First-principles data

## interface of Sr₀.₅Pb₀.₅Zr₀.₇₅Hf₀.₂₅O₃ with YInO₃ on a (001) YInO₃ substrate
a dielectric-dependent hybrid+SOC results
remark: this method failed a lab check: barrier for electrons
conduction band offset ΔE_c (positive if lower in the first layer): 0.339 eV

## interface of In₀.₁₂₅Ga₀.₈₇₅As₀.₂₅Sb₀.₇₅ with Al₀.₆₈₇₅Ga₀.₃₁₂₅As₀.₁₂₅Sb₀.₈₇₅ on a (001) InAs substrate
HSE06+SOC results
conduction band offset ΔE_c (positive if lower in the first layer): 0.782 eV
valence band offset ΔE_v (positive if lower in the second layer): 0.283 eV
calculated energy gap of the first layer: 0.344 eV
calculated energy gap of the second layer: 1.41 eV

## interface of In₀.₉₃₇₅Al₀.₀₆₂₅Sb with In₀.₈₇₅Al₀.₁₂₅As₀.₃₁₂₅Sb₀.₆₈₇₅ on a (001) InSb substrate
HSE06+SOC results
remark: a layer has next to no gap
conduction band offset ΔE_c (positive if lower in the first layer): -0.261 eV
valence band offset ΔE_v (positive if lower in the second layer): 0.025 eV
calculated energy gap of the first layer: 0.160 eV
calculated energy gap of the second layer: -0.076 eV

## In0.375Al0.1875Ga0.4375As/In0.5Ga0.5As on In0.375Al0.625As(001)
HSE06+SOC results
conduction band offset ΔE_c (positive if lower in the first layer): -0.226 eV
valence band offset ΔE_v (positive if lower in the second layer): -0.120 eV
calculated energy gap of the first layer: 1.05 eV
calculated energy gap of the second layer: 0.703 eV

## interface of GaSb with In₀.₅Al₀.₅As₀.₁₈₇₅Sb₀.₈₁₂₅ on a (001) GaSb substrate
HSE06+SOC results
conduction band offset ΔE_c (positive if lower in the first layer): 0.186 eV
valence band offset ΔE_v (positive if lower in the second layer): 0.200 eV
calculated energy gap of the first layer: 0.589 eV
calculated energy gap of the second layer: 0.975 eV

## interface of AlAs with In₀.₁₂₅Al₀.₈₇₅As₀.₉₃₇₅P₀.₀₆₂₅ on a (110) In₀.₉₃₇₅Ga₀.₀₆₂₅P substrate
HSE06+SOC results
conduction band offset ΔE_c (positive if lower in the first layer): 0.0282 eV
valence band offset ΔE_v (positive if lower in the second layer): -0.0404 eV
calculated energy gap of the first layer: 1.83 eV
calculated energy gap of the second layer: 1.82 eV

## Al0.625Ga0.375N/In0.25Ga0.75N on GaN(0001)
HSE06+SOC results
conduction band offset ΔE_c (positive if lower in the first layer): -1.373 eV
calculated energy gap of the first layer: 4.310 eV
calculated energy gap of the second layer: 2.295 eV

## In0.4375Ga0.5625As/AlAs0.625Sb0.375 on In0.375Al0.625As(001)
HSE06+SOC results
conduction band offset ΔE_c (positive if lower in the first layer): 0.749 eV
valence band offset ΔE_v (positive if lower in the second layer): 0.0870 eV
calculated energy gap of the first layer: 0.719 eV
calculated energy gap of the second layer: 1.55 eV